First-principles data

HSE06 with spin-orbit coupling run on K8Sr4Hg4BiSb3As4 [Pm] finished: overall single-axis fraction of the CBM spin texture (HSE06) = 99 %, overall uniaxial spin fraction at the valence band maximum in HSE06 = 90 %